First-principles data

[r2SCAN] double perovskite La2NiIrO6, (11-3) facet, O-terminated, with 3 O beneath: tensile surface stress averaged over directions = 0.8 N/m
[r2SCAN] LaPdAuGe2 in P4/nmm, (001) surface, ending in half a plane of Au over Ge: tensile surface stress averaged over directions = 0.0 N/m
[r2SCAN] tetragonal VAuGa in P4/nmm, (100) facet, VAuGa-terminated, with VAuGa beneath: tensile surface stress averaged over directions = 0.9 N/m
[r2SCAN] 3R-CaGe2 in R-3m, (10-14) facet, Ge-terminated, with Ca beneath: tensile surface stress averaged over directions = 0.9 N/m
[r2SCAN] monoclinic Ba2Sn3O8 in C2/m, (31-1) facet, O-terminated, with O and Sn beneath: tensile surface stress averaged over directions = 0.4 N/m
[r2SCAN+rVV10] monoclinic Na3GeTe3 in P21/c, (011) facet, Na-terminated, with Na beneath: tensile surface stress averaged over directions = 0.1 N/m
[r2SCAN] trigonal Li3HoSb2 in P-3m1, (01-11) facet, terminated by a half layer of Li, with Li and Sb beneath: tensile surface stress averaged over directions = 0.5 N/m
[r2SCAN] monoclinic KAsOF4 in P21/c, (100) facet, K-terminated, with F beneath: tensile surface stress averaged over directions = -0.1 N/m